MgAg<sub>5</sub> [Amm2]
functional: DFT-r2SCAN
ε″ (interband, 3 eV): 1.8
ε″ (interband, 5 eV): 3.6

CsGaSnS<sub>4</sub> [P2<sub>1</sub>/m]
functional: r2SCAN+rVV10
average Cs Bader charge: 0.85 e
average Ga Bader charge: 1.30 e
average Sn Bader charge: 1.60 e
average S Bader charge: -0.94 e

Ba<sub>2</sub>Ni(BO<sub>3</sub>)<sub>2</sub> [C2/m]
functional: r2SCAN+U
hole effective mass along the b axis: 1.3 m₀
hole effective mass m<sub>h</sub>* at 4° from [100]: 1.8 m₀
effective hole mass along a direction tilted 4° from the normal to the a–b plane: 10 m₀

CoPd<sub>2</sub> [Pnma]
functional: DFT-r2SCAN
N_3d(E<sub>F</sub>) of Co in states/(eV·Co atom): 0.73
N_4d(E<sub>F</sub>) of Pd in states/(eV·Pd atom): 0.37

La<sub>3</sub>Mn<sub>2</sub>Sb<sub>3</sub>O<sub>14</sub> [R-3m]
functional: DFT-HSE06
formation energy: -2.37 eV per atom

AgGaSn [Imm2]
functional: DFT-r2SCAN
width of the photon-energy range with hyperbolic dispersion: 0.00 eV
interband ε<sub>2</sub> averaged over 800–2500 nm: 53

α-B [R-3m]
functional: DFT-r2SCAN
specific heat (300 K): 1.02 J/g·K

Mg3HgTe4 [P-43m]
functional: r2SCAN+rVV10
single-axis rms displacement u<sub>rms</sub> (Mg, 0 K): 0.064 Å
single-axis rms displacement u<sub>rms</sub> (Hg, 0 K): 0.047 Å
single-axis rms displacement u<sub>rms</sub> (Te, 0 K): 0.044 Å

NiCoSnS<sub>4</sub> [P4<sub>1</sub>22], spin-unpolarized
functional: r2SCAN+rVV10
density: 5.10 g/cm^3
E<sub>coh</sub>: 4.04 eV per atom
Fermi-level density of states: 0.624 per eV per atom

ordered AgInTe<sub>1.5</sub>S<sub>0.5</sub> [C2]
functional: r2SCAN+rVV10
formation energy: -0.37 eV per atom

Ni<sub>2</sub>Pd<sub>13</sub> [P-1]
functional: DFT-r2SCAN
density of states at the Fermi level: 1.05 per eV per atom

CsCl-type RuAl, +3% shear, axes [001] and [110]
functional: DFT-PBEsol
lowest zone-centre optic mode frequency (negative when imaginary): 302.3 cm^-1

orthorhombic Sr<sub>2</sub>ScGaO<sub>5</sub>
functional: DFT-r2SCAN
density: 4.82 g/cm^3
formation energy ΔE<sub>cp</sub> relative to the most competing phases: -29 meV per atom
E<sub>coh</sub>: 5.82 eV per atom

Rb<sub>2</sub>CrU<sub>2</sub>S<sub>6</sub> [C2/m]
functional: r2SCAN+rVV10
atomic volume: 28.0 Å³ per atom

HfN(100) (Fm-3m)/Cu<sub>2</sub>CdSnTe<sub>4</sub>(001) (I-42m) interface
functional: r2SCAN+rVV10 with HSE06 band edges
remark: this method failed a lab check: a barrier's change between two metals on one substrate
electron injection barrier: 0.37 eV
hole injection barrier: 0.14 eV

AlVO<sub>3</sub> [P-1]
functional: GW (G0W0 from r2SCAN)
calculated direct band gap: 1.61 eV
calculated band gap with SOC: 1.59 eV
spectral weight of the quasiparticle peak at the VBM: 0.65
Z<sub>CBM</sub>: 0.66

MnInMoF<sub>6</sub> [P-31c]
functional: r2SCAN+SOC
magnetocrystalline anisotropy coefficient: 0.63 MJ/m³
magnetic anisotropy energy (MAE): 0.31 meV per magnetic atom
μ₀H_a: 2.7 T
hardness parameter κ: 1.52
upper limit of the energy product: 68 kJ/m³
spin magnetisation: 0.58 T

Rb<sub>2</sub>NiCrSe<sub>4</sub> [Fddd]
functional: r2SCAN+rVV10
distance between the nearest chromium and selenium atoms: 2.30 Å
distance between the nearest nickel and selenium atoms: 2.35 Å
distance between the nearest rubidium and selenium atoms: 3.48 Å

Rb4SnGeSe6 [P1], 119Sn Mössbauer spectrum
functional: r2SCAN+rVV10
isomer shift (IS) at the Sn site relative to CaSnO<sub>3</sub> or SnO<sub>2</sub>: 1.49 mm/s
Sn quadrupole splitting: 1.14 mm/s
main component V<sub>zz</sub> of the EFG tensor at Sn: -12.1 ×10²¹ V/m²
electric field gradient asymmetry η at the tin nucleus: 0.92

HfPd<sub>7</sub>Au<sub>4</sub> [P-1]
functional: DFT-r2SCAN
number of electrons in occupied 5d states per Hf atom: 2.6
occupied Hf 5d band center relative to the Fermi level: -3.56 eV
number of electrons in occupied 4d states per Pd atom: 9.4
occupied Pd 4d band center relative to the Fermi level: -2.65 eV
number of electrons in occupied 5d states per Au atom: 9.7
occupied Au 5d band center relative to the Fermi level: -4.41 eV

K3SmAs2S8 [C2/c], (110) surface, ending in half a plane of K over As, from the bulk band edges
functional: DFT-HSE06
remark: 4f levels left out
conduction band minimum below the vacuum level: 3.46 eV

MgCuGaSe<sub>3</sub> [Cm]
functional: DFT-PBEsol
shear modulus (VRH average): 21.61 GPa
Young's modulus (Voigt–Reuss–Hill average): 57.97 GPa
Poisson's ratio (Voigt–Reuss–Hill average): 0.341
longitudinal sound velocity v<sub>l</sub> (polycrystalline): 4.353 km/s
v<sub>t</sub> (polycrystal): 2.136 km/s

Tl3UCl6 [P21/c]
functional: r2SCAN+U
formation energy: -1.62 eV per atom

AlB2N3 [I-4m2], +0.5% biaxial strain in the (001) plane
functional: DFT-r2SCAN
relative change in the (001) interplanar spacing: -0.277 %

C<sub>10</sub>H<sub>17</sub> [P-1]
functional: HSE06+D3
formation energy: -0.14 eV per atom

Nb<sub>2</sub>WReSe<sub>8</sub> [Pmm2]
functional: DFT-HSE06
DOS within ~0.4 eV of E<sub>F</sub>: 0.242 states/eV per atom
spin polarization P close to the Fermi level: -44.36 %
highest spin moment of any atom: 0.559 μB

GaN, defect pair of a substitutional Ca impurity at the Ga site and a substitutional Li impurity at the Ga site (Ca<sub>Ga</sub>–Li<sub>Ga</sub>)
functional: DFT-HSE06
(2-/3-) defect level above the top of the valence band: 2.17 eV
(2-/3-) defect level below the bottom of the conduction band: 1.03 eV

MgAl<sub>3</sub> [Fmmm]
functional: DFT (LDA)
DOS within ~0.4 eV of E<sub>F</sub>: 0.385 states/eV per atom

TiPtO<sub>4</sub> [Immm]
functional: DFT-PBEsol
energy relative to the P2/m ordering: 13.46 meV per atom

K<sub>2</sub>Be<sub>3</sub>SiAs<sub>4</sub> [C222]
functional: DFT-r2SCAN
main component V<sub>zz</sub> of the EFG tensor at K: -0.99 ×10²¹ V/m²
electric field gradient asymmetry η at the potassium nucleus: 0.05
magnitude of the K quadrupole coupling constant: 1.45 MHz
highest NQR transition frequency for K: 0.725 MHz
main component V<sub>zz</sub> of the EFG tensor at Si: -0.56 ×10²¹ V/m²
electric field gradient asymmetry η at the silicon nucleus: 0.00

MgCo2V2O8 [C2/m]
functional: r2SCAN+U
m*<sub>DOS</sub> (electrons): 13 m₀
N<sub>c</sub> at 300 K: 1.1e+21 per cm³
energy separation to the next conduction band of the same spin: 0.00 eV
hole mass: 4.4 m₀
valence-band density-of-states effective mass: 4.8 m₀
effective density of states for holes at T = 300 K: 2.6e+20 per cm³

Ba<sub>4</sub>Te<sub>3</sub>F<sub>2</sub> [C2/m]
functional: r2SCAN+rVV10
distance between the nearest barium and fluorine atoms: 2.65 Å
distance between the nearest barium and tellurium atoms: 3.35 Å